First-principles data

r2SCAN+rVV10 run on VIr3 (Pm-3m) finished: unit cell volume (Z = 1) = 55.32 Å³
r2SCAN run on Fe7Co (Im-3m) finished: unit cell volume = 184.6 Å³, number of atoms in the cell = 16
r2SCAN run on HfTaGe (Fmmm) finished: unit cell volume = 427.1 Å³, number of atoms in the cell = 24
MACE-MPA-0 (machine-learned potential) run on CrMoN2 (Pmma) (remark: doubtful: the cells may differ in a second way, such as a distortion that only some of them made, so their differences needn't come from the stated change) finished: unit cell volume = 73.21 Å³, number of formula units Z = 2
PET-OMAD-S (machine-learned potential) run on In2PSb (P3m1, no. 156) finished: unit cell volume = 357.2 Å³, number of formula units Z = 3
r2SCAN run on Sc4Ir2Rh (R-3m, no. 166) finished: unit cell volume (hexagonal axes, 21 atoms) = 389.8 Å³
PBEsol run on 2H-germanium carbide finished: unit cell volume = 47.47 Å³, number of atoms in the cell = 4
r2SCAN+rVV10 run on CsTlZrBr6 (R3) finished: unit cell volume (hexagonal axes) = 898.4 Å³, number of atoms in the cell = 27, volume per atom = 33.28 Å³
HSE06 run on AuAgF6 (R-3) (remark: doubtful: two programs disagree under PBEsol) finished: unit cell volume (hexagonal axes, Z = 3) = 431.0 Å³
r2SCAN run on Ca6Si2SO (C2/m, no. 12) finished: unit cell volume (20 atoms) = 485.3 Å³, volume per atom = 24.27 Å³
r2SCAN+rVV10 run on SrCuAsF (P4/nmm, no. 129) finished: unit cell volume = 142.6 Å³, number of formula units Z = 2, volume per atom = 17.83 Å³
r2SCAN run on NaYVO4F (C2/m) finished: unit cell volume = 422.7 Å³, number of formula units Z = 4
PBEsol run on V6IrRh3 (Amm2, no. 38) finished: unit cell volume = 264.8 Å³, number of atoms in the cell = 20
HSEsol run on Nb4VC2N3 (P-6m2, no. 187) finished: unit cell volume (10 atoms) = 103.1 Å³, volume per atom = 10.31 Å³
r2SCAN run on Mn3Co7Si2 (Immm, no. 71) finished: unit cell volume (24 atoms) = 267.8 Å³, volume per atom = 11.16 Å³
r2SCAN+U run on NiCo2O4 (Imma) finished: unit cell volume (28 atoms) = 270.2 Å³
PBE+U run on Sr2MnNbO6 (I4/mmm, no. 139) finished: unit cell volume = 260.8 Å³, number of atoms in the cell = 20
HSE06 run on Pb2Zn5S4Se3 (R3m, no. 160) finished: unit cell volume (hexagonal axes, 42 atoms) = 1044 Å³
PBEsol run on Y2ScAg (P4mm, no. 99) finished: unit cell volume (Z = 1) = 101.2 Å³, volume per atom = 25.29 Å³
PET-OMat-S (machine-learned potential) run on TiTaC2 (P4/mmm, no. 123) finished: unit cell volume (Z = 1) = 42.99 Å³, volume per atom = 10.75 Å³
PBEsol run on antiperovskite Mg3NBi finished: unit cell volume (5 atoms) = 84.89 Å³, volume per atom = 16.98 Å³
PBE run on stannite-type copper manganese tin sulfide finished: unit cell volume (Z = 2) = 330.6 Å³, volume per atom = 20.66 Å³
PET-OMat-S (machine-learned potential) run on PtPdSi (P4/nmm, no. 129) finished: unit cell volume = 89.01 Å³, number of atoms in the cell = 6, volume per atom = 14.84 Å³
PBE run on La2Ge (I4/mcm, no. 140) finished: unit cell volume (12 atoms) = 369.6 Å³
PET-OMAD-S (machine-learned potential) run on AgAuHgSiTe4 (I-4, no. 82) finished: unit cell volume (Z = 2) = 489.9 Å³, volume per atom = 30.62 Å³
r2SCAN run on LiPd2F5 (C2/c) finished: unit cell volume (Z = 4) = 406.1 Å³
mBEEF run on Ti3Rh2CoAl3 (P-62m, no. 189) finished: unit cell volume (9 atoms) = 129.5 Å³
r2SCAN run on Zn9C8H12Cl18 (C2) finished: unit cell volume = 1769 Å³, number of formula units Z = 2, volume per atom = 18.82 Å³
r2SCAN+rVV10 run on AgRuO3 (R-3c, no. 167) finished: unit cell volume (hexagonal axes, Z = 12) = 751.2 Å³
r2SCAN run on InAl4P4As (I-4, no. 82) finished: unit cell volume = 437.3 Å³, number of formula units Z = 2, volume per atom = 21.86 Å³
SevenNet-l3i5 (machine-learned potential) run on PdPbF6 (R-3m, no. 166) finished: unit cell volume (hexagonal axes, 24 atoms) = 335.1 Å³
r2SCAN run on Zr3NbAl8 (R3m, no. 160) finished: unit cell volume (hexagonal axes) = 616.0 Å³, number of atoms in the cell = 36